crystal; space group; case; theory; remark; E_f [eV atom⁻¹]; lab value
Ga2B4N3P3; C222; -; hybrid DFT (HSE06); doubtful: it includes the strain energy of another functional's geometry; -0.3; -
SrPbSn2O6; P4/nbm; -; MACE-MPA-0 (machine-learned potential); -; -2.0; -
Rb2Cd5As4; Cmcm; -; r²SCAN+rVV10; -; -0.4; -
Tl2Te; C2/c; -; r²SCAN+rVV10; -; -0.3; formation enthalpy = -80.3 kJ/mol, or -0.277 eV/atom (298 K)
delta-TaN; Fm-3m; -; optB86b-vdW; -; -1.0; TaN (phase not stated): formation enthalpy = -58.2 kcal/mol (298 K)
scheelite-type ScVO4; I4_1/a; -; DFT-PBEsol; -; -2.9; -
ZrV3O9; Cc; -; hybrid DFT (HSE06); -; -2.7; -
RbKCdSn; Amm2; -; PET-OMat-S (machine-learned potential); -; -0.2; -
Fe5Rh4Pd; P4/mmm; -; DFT (r2SCAN); -; -0.2; -
TiIrRhCd; F-43m; -; hybrid DFT (HSE06); -; -0.6; -
V0.762Ti0.238Te2; C2/m; random alloy; r²SCAN+rVV10; -; -0.5; -
CePtSi2; Cmcm; -; DFT (r2SCAN); -; -1.1; -
Mn2Sc2S5; P2/c; -; r²SCAN+rVV10; -; -1.6; -
YSc3Te6; P2_1/m; -; r²SCAN+rVV10; -; -1.5; -
Sc4Rh3Al16; P4/mmm; -; DFT (r2SCAN); -; -0.7; -
Eu5Pt2; C2/c; -; DFT (r2SCAN); -; -0.7; -